When Ta2Zn3Ge (P63/mmc) is calculated with r²SCAN, the electrons per atom (filled shells, Ta 5d) is 4.5, the band centre from the Fermi level (filled shells, Ta 5d) is -2.08 eV, the electrons per atom (filled shells, Zn 3d) is 9.9, the band centre from the Fermi level (filled shells, Zn 3d) is -7.92 eV, the electrons per atom (filled shells, Ge 4s) is 1.4 and the band centre from the Fermi level (filled shells, Ge 4s) is -10.05 eV. We ran HSE06 on HfFe2SiC (Cmcm, No. 63) and found that its computed band gap is 0.0 eV. We ran r²SCAN on RbNH2SO3 (Pbca, No. 61) and found that its rms displacement at 298 K (Rb, a) is 0.145 Å, its rms displacement at 298 K (Rb, b) is 0.146 Å, its rms displacement at 298 K (Rb, c) is 0.146 Å, its rms displacement at 298 K (N, a) is 0.144 Å, its rms displacement at 298 K (N, b) is 0.131 Å and its rms displacement at 298 K (N, c) is 0.156 Å. When CoZnAs (P4/nmm) is calculated with r²SCAN, the absorption of a small sphere in water (400 to 700 nm) is 11 μm²/μm³ and the absorption of a small sphere in water (700 to 1350 nm) is 8.3 μm²/μm³.